At the DFT-r2SCAN level, KGd(SO4)2·H2O (P2_1/c, No. 14) shows a hole mass (at 2° from [101]) of 29 m_e and a hole mass (along b) of 30 m_e.
According to DFT-r2SCAN, NbVS2 (Pnma) has an electrons per atom (filled shells, Nb 4d) of 4.3, a band centre from the Fermi level (filled shells, Nb 4d) of -3.39 eV, an electrons per atom (filled shells, V 3d) of 4.0, a band centre from the Fermi level (filled shells, V 3d) of -2.11 eV, an electrons per atom (filled shells, S 3p) of 4.5 and a band centre from the Fermi level (filled shells, S 3p) of -5.52 eV.
At the r²SCAN+rVV10 level, Fe4PtPd (F-43m) (-1% uniaxial strain along [001]) shows a volume of 12.9 Å³/atom.
At the DFT-r2SCAN level, YMg2Zn (F-43m) shows a mean interband ε2 from 800 to 2500 nm of 19.